Calculated properties

Compound & Symmetry & System & Theory & Intraband plasma energy ħω_p [eV] \\
\hline
AlV$_2$B$_6$ & P6/mmm & wavelength: 633, thickness: 10 & PBEsol, from the optical spectrum & 4.00 \\
Cu$_4$MgLi$_7$Ge$_4$ & P-43m & - & r2SCAN+rVV10, from the optical spectrum & 6.11 \\
YCaP$_2$ & R-3m & - & r2SCAN, from the optical spectrum & 3.40 \\
Ca2Al3Zr14N19 & P3m1 & - & r2SCAN, from the optical spectrum & 5.00 \\